DFT results

Within DFT (PBEsol), TiVO4 [#65] is found to have a magnetic moment per formula unit of 1.00 μB.
RuMn3N [#5] was studied in DFT (PBE) (remark: not the ground state; doubtful), where its magnetic moment per formula unit equals 3.51 μB.
Within r2SCAN meta-GGA, Nb4NiGe [#97] is found to have a magnetic moment per formula unit of 0.00 μB.
Within r2SCAN meta-GGA, Sc2Mo3Ge4 [Pnma] is found to have a magnetic moment per formula unit of 0.00 μB.
Within HSEsol, CsIrF6 [#166] (remark: another spin order may be lower) is found to have a magnetic moment per formula unit of 2.0 μB.
RbSnF3 [#62] was studied in r²SCAN+rVV10, where its magnetic moment per formula unit equals 0.00 μB.
Within optB88-vdW, CaIrMnSi2 [#119] is found to have a magnetic moment per formula unit of 2.36 μB.
HgIr2Se4 [Fd-3m] was studied in r2SCAN meta-GGA, where its magnetic moment per formula unit equals 0.00 μB.
Within r²SCAN+rVV10, GeNBr [#5] is found to have a magnetic moment per formula unit of 0.00 μB.
Zn4S3Cl2 [#119] was studied in r²SCAN+rVV10, where its magnetic moment per formula unit equals 0.00 μB.
Sc4Ni3Ir [Im-3m] was studied in r2SCAN meta-GGA, where its magnetic moment per formula unit equals 0.00 μB.
FeNi2 [#164] was studied in BEEF-vdW, where its magnetic moment per formula unit equals 3.91 μB.
Be2TaN2 [P-3m1] was studied in r2SCAN meta-GGA, where its magnetic moment per formula unit equals 0.00 μB.
W2C [#62] was studied in r2SCAN meta-GGA, where its magnetic moment per formula unit equals 0.00 μB.
RbTa7Mo2N10 [#194] was studied in r²SCAN+rVV10, where its magnetic moment per formula unit equals 0.00 μB.
Within r²SCAN+U, La3YCr4O16 [#81] (remark: the magnetic order is undecided) is found to have a magnetic moment per formula unit of 4.00 μB.
Within r²SCAN+rVV10, Ag2SiTeO6 [#146] is found to have a magnetic moment per formula unit of 0.00 μB.
LaCI [#12] was studied in r²SCAN+rVV10, where its magnetic moment per formula unit equals 0.00 μB.
Within r²SCAN+rVV10, Hg3SiO5 [#11] is found to have a magnetic moment per formula unit of 0.00 μB.
YTiSi [#129] was studied in DFT (PBE), where its magnetic moment per formula unit equals 0.13 μB.
Within r2SCAN meta-GGA, Sc2Fe2C3 [#12] is found to have a magnetic moment per formula unit of 0.00 μB.
PrAgGa [#44] was studied in r2SCAN meta-GGA (remark: 4f moments left out), where its magnetic moment per formula unit equals 0.00 μB.
Ti5Co4Ag [#123] was studied in DFT (PBEsol), where its magnetic moment per formula unit equals 2.84 μB.
Fe5CoGa2 [#160] was studied in r2SCAN meta-GGA, where its magnetic moment per formula unit equals 13.98 μB.
Within r2SCAN meta-GGA, LaNdZr2O7 [Imma] (remark: 4f moments left out) is found to have a magnetic moment per formula unit of 0.00 μB.
Within DFT (PBEsol), NaGeBr3 [#161] is found to have a magnetic moment per formula unit of 0.00 μB.
Within r2SCAN meta-GGA, TlCo3S5 [#12] is found to have a magnetic moment per formula unit of 0.00 μB.
Within r²SCANh, Sr32PbGe7N32 [#5] is found to have a magnetic moment per formula unit of 0.00 μB.
Within HSE06 hybrid DFT, LiTaO3 [Pnma] is found to have a magnetic moment per formula unit of 0.00 μB.
La2Fe3 [#164] was studied in DFT (PBEsol) (remark: other calculations of this phase find no net moment), where its magnetic moment per formula unit equals 3.80 μB.
Within DFT (PBE), SrMnCr2S6 [C2/m] is found to have a magnetic moment per formula unit of 0.00 μB.
half-Heusler ZrRhBi was studied in r²SCAN+D4, where its magnetic moment per formula unit equals 0.00 μB.